According to DFT (r2SCAN), ScAu4 [I4/m] has a percentage change in lattice constant a for a volume change of 1% of 0.36 and a percentage lattice strain Δc/c at 1% volume dilatation of 0.28. At the DFT (r2SCAN) level, Nb6NiGa2 [P-62m] shows a volume-specific absorption cross-section σ_abs/V of a small sphere in H₂O (400–700 nm) of 12 μm²/μm³ and a volume-specific absorption cross-section σ_abs/V of a small sphere in H₂O (700–1350 nm) of 3.7 μm²/μm³. According to MACE-MPA-0 (machine-learned potential), C11b Cr2Al ((110) in-plane biaxial strain of -1.6%) has a volume of 13 Å³ per atom. According to hybrid DFT (HSE06), ordered CdS0.25Te0.75 [Pmm2] has a calculated maximum bandgap in the neighbourhood of the Fermi energy of 1.354 eV and a calculated energy gap between occupied and unoccupied states of 1.354 eV. According to DFT (r2SCAN), Ti3Rh2NiGaAl2 [Amm2] has a volume of 15 Å³ per atom. According to DFT (r2SCAN), Sr7CaPd2O12 [R32] has a largest component of the Pockels tensor of 0.59 pm/V, a largest product of the cubed refractive index and the Pockels coefficient of 5.56 pm/V and a highest n³r normalized by the relative permittivity in the field direction of 0.40 pm/V. At the DFT (r2SCAN) level, Cs2NaRhH6 [P-3m1] shows a hole effective mass m_h* in the (001) plane of 20 m_e. According to DFT (PBEsol), Zn2GaNO2 [Cmc21] has a volume of 12 Å³ per atom.